Crystal; Space group; Case; Method; Remark; Result
tetragonal Zn2SnSiAs4; No. 82; antimony atom occupying a tin lattice site (SbSn); DD-RSH-CAM; -; "E(+1/0) - E_VBM 1.27 eV; E_CBM - E(+1/0) 0.22 eV"
monoclinic Th2ZrO6; No. 15; -; r2SCAN; -; enthalpy of formation -3.96 eV atom⁻¹
P-421c Pd4S(001) on Fm-3m ScSb(100); -; -; r2SCAN+rVV10; -; "interface separation energy 2.64 J/m²; shortest interatomic distance across the interface 2.51 Å; ΔΦ (film relative to the substrate) 0.52 eV"
rhombohedral LiTb2FeO6; No. 148; -; r2SCAN+U; -; "Tb 5d orbital occupancy per atom 1.2; Tb 5d-band center vs. VBM (occupied states) -2.83 eV; Fe 3d orbital occupancy per atom 5.6; Fe 3d-band center vs. VBM (occupied states) -5.56 eV; O 2p orbital occupancy per atom 4.9; O 2p-band center vs. VBM (occupied states) -2.32 eV"
amorphous Zn67W20Ge13 oxide; -; -; r2SCAN+rVV10; "a learned potential made the glass; this method failed its lab check; its conductivities tend to be low"; harmonic (Allen-Feldman) thermal conductivity at 600 K 0.689 W m-1 K-1
hexagonal Hf3Fe2Zn3; No. 189; -; r2SCAN; -; "mean-field transition temperature TMF 1040 K; Weiss constant θ 1040 K; energy width of the spin-wave spectrum 601 meV"
monoclinic LaCu2F6; No. 12; -; r2SCAN; -; "mean on-site interatomic force constant (IFC) for La 193 N/m; mean on-site interatomic force constant (IFC) for Cu 128 N/m; mean on-site interatomic force constant (IFC) for F 76 N/m"
C2/c Al2Ge2O7(11-1) on Pm-3m CsAu(110); -; -; r2SCAN+rVV10 with HSE06 band edges; -; "hole barrier from the film into the substrate -4.15 eV; electron barrier from the substrate into the film 0.44 eV"
trigonal Zr30BeIn4CBi18; No. 157; -; r2SCAN; -; energy relative to the most stable decomposition products 20 meV atom⁻¹
(010) α-SrCN2 surface; -; top layer SrCN2, then SrCN2, from the bulk band edges; HSE06; -; surface IP 5.08 eV
trigonal Ca2Pt12Ge7; No. 147; -; r2SCAN; -; "Ca-site Vzz -0.55 ×10²¹ V/m²; Ca-site field-gradient asymmetry parameter 0.00; magnitude of e²qQ/h at the Ca site 0.543 MHz; highest ν_NQR(Ca) 0.116 MHz"
orthorhombic SrLa5Au6; No. 65; -; r2SCAN; -; bulk resistivity times mean free path along the axis where the product is largest 16.5 ×10⁻¹⁶ Ω m²